Formula  Symmetry  Case  Theory  Remark  Result  experiment
hexagonal Hg<sub>2</sub>NaO<sub>2</sub>I  P6<sub>2</sub>22  at 300 K  r2SCAN  -  50% thermal conductivity accumulation frequency at 100 nm grain size 40 cm⁻¹; 90% thermal conductivity accumulation frequency at 100 nm grain size 114 cm⁻¹  -
monoclinic Cu<sub>2</sub>KIBr<sub>2</sub>  P2<sub>1</sub>/m  -  r2SCAN+rVV10  -  avg. Bader vol. (K) 22.1 Å^3; avg. Bader vol. (Cu) 13.6 Å^3; avg. Bader vol. (I) 43.0 Å^3; avg. Bader vol. (Br) 35.2 Å^3  -
Ba₂EuAlO₅  No. 4  -  r2SCAN  -  number of electrons in occupied 3p states per Al atom 0.7; aluminum 3p band centre (filled states only, valence band top at zero) -3.53 eV; number of electrons in occupied 2p states per O atom 5.1; oxygen 2p band centre (filled states only, valence band top at zero) -2.51 eV  -
hexagonal intermetallic Ba<sub>2</sub>Pd<sub>7</sub>Al<sub>12</sub>  P-6  -  r2SCAN  -  average volume per atom 17.9 Å³ per atom  -
hexagonal Sc<sub>2</sub>GeN  P6<sub>3</sub>/mmc  -  r2SCAN  -  net magnetization 0.00 Bohr magnetons per atom  -
rhombohedral InSbSe<sub>2</sub>  R-3m  -  r2SCAN+rVV10  -  CIELAB lightness L* 86; a* value 1; b* 6; C* 6  -
monoclinic AuAlS<sub>2</sub> (gold aluminum sulfide)  P2/c  -  r2SCAN  -  zz component of the Al electric-field-gradient tensor in its principal axis system -0.61 ×10²¹ V/m²; η of the EFG at Al 0.09; absolute value of eQV_zz/h at the aluminum nucleus 2.16 MHz; highest Al NQR frequency 0.646 MHz; zz component of the S electric-field-gradient tensor in its principal axis system 6.83 ×10²¹ V/m²; η of the EFG at S 0.20  -
NZP-type RbZr<sub>2</sub>P<sub>3</sub>O<sub>12</sub>  -  O vacancy, site 36f at 0.03 0.2 0.9  r2SCAN with HSE06 band edges  -  zero-phonon transition energy for hole capture by the q = +1 defect 3.47 eV  -
Ag2Te  P4212  -  r2SCAN+rVV10  -  zz component of the Ag electric-field-gradient tensor in its principal axis system -12.0 ×10²¹ V/m²; η of the EFG at Ag 0.43; zz component of the Te electric-field-gradient tensor in its principal axis system 9.13 ×10²¹ V/m²; η of the EFG at Te 0.00  -
ScCoFeGe2  I-4m2  -2.25% biaxial strain in the (001) plane, other dimensions held  r2SCAN  without LO-TO splitting  top zone-centre optical mode 368 cm⁻¹  -
NbGa3  I4/mmm  -  r2SCAN  -  CIELAB lightness L* 77; a* value 2; b* -4; C* 5  -
tetragonal intermetallic Fe<sub>7</sub>Zn  P4/mmm  -  r2SCAN  -  largest local moment 2.82 μ_B; spontaneous magnetization 2.24 T; spin polarization ratio at the Fermi energy (absolute value) 54 %; magnetic energy difference ΔE = E<sub>other</sub> − E<sub>FM</sub> (lowest-energy other order) 28 meV per magnetic atom  -
cubic intermetallic YScNiRu  F-43m  -  r2SCAN  -  net magnetization 0.07 Bohr magnetons per atom  -
monoclinic C<sub>14</sub>H<sub>8</sub>AuFeN<sub>7</sub>  C2/m  -  r2SCAN+rVV10 shifted to the HSE06 gap  -  n(0) 2.00; high-frequency dielectric constant 4.02; refractive index at 589 nm 2.14; Δn(λ → ∞) 0.244; optical anisotropy Δn (589 nm) 0.302; Abbe number 7.7  -
monoclinic ZrSrAs<sub>2</sub>O<sub>8</sub>  C2/m  at 4 GPa  HSE06+BSE  -  E<sub>b</sub>^exc of the direct-exciton ground state 0.873 eV; lowest bright exciton energy 4.755 eV; n(589 nm) with excitonic effects 1.914  -
orthorhombic TlBaCu<sub>4</sub>Se<sub>4</sub> (thallium barium copper selenide)  Cmmm  -  r2SCAN  -  bulk modulus K 53 GPa  -
hexagonal ZnSrOSe  P6<sub>3</sub>mc  -  r2SCAN  -  averaged Sr self-IFC 110 N/m; averaged Zn self-IFC 126 N/m; averaged O self-IFC 152 N/m; averaged Se self-IFC 106 N/m  -
SrP  P-62m  -  HSE06 + spin-orbit coupling  -  undoped Seebeck coefficient at 600 K in the density-of-states scattering model -675 uV/K; undoped Seebeck coefficient at 900 K in the density-of-states scattering model -443 uV/K  -
tetragonal intermetallic Sc<sub>2</sub>HfAu  P4/mmm  -  r2SCAN  -  lowest optical-branch frequency at the BZ center (negative for an imaginary mode) 79.45 cm⁻¹  -
kolbeckite (ScPO<sub>4</sub>·2H<sub>2</sub>O)  -  -  r2SCAN  -  hull distance 3 meV/atom; cohesive energy 4.92 eV per atom; crystal density 2.35 g/cm^3  density 2.344 g/cm³ (kolbeckite, calculated from X-ray cell)
hexagonal Sc<sub>3</sub>RhIn<sub>3</sub>Ge<sub>2</sub> (scandium rhodium indium germanide)  P-62m  -  r2SCAN  metallic, and in good metals electrons carry most of the heat  ratio of bulk modulus to shear modulus 1.74; speed of sound (longitudinal) 5.05 km s⁻¹; speed of sound (transverse waves) 2.88 km s⁻¹; average speed of sound 3.20 km s⁻¹; characteristic Debye temperature Θ 352 K; κ<sub>ph</sub>,min 0.82 W m⁻¹ K⁻¹  -
Ca3CuSi3  C2/m  -  r2SCAN  -  elastic stiffness C11 108 GPa; elastic stiffness C12 34.8 GPa; elastic stiffness C13 18.0 GPa; elastic stiffness C22 127 GPa; elastic stiffness C23 32.3 GPa; elastic stiffness C33 121 GPa  -
tetragonal intermetallic NiCu<sub>2</sub>Al  P4/mmm  -  EAM (force field)  -  average volume per atom 12.9 Å³ per atom  -
Ba2Ir2In  C2/c  -  r2SCAN  -  zz component of the Ba electric-field-gradient tensor in its principal axis system 14.2 ×10²¹ V/m²; η of the EFG at Ba 0.95; absolute value of eQV_zz/h at the barium nucleus 81.1 MHz; highest Ba NQR frequency 46.2 MHz; zz component of the In electric-field-gradient tensor in its principal axis system -13.6 ×10²¹ V/m²; η of the EFG at In 0.62  -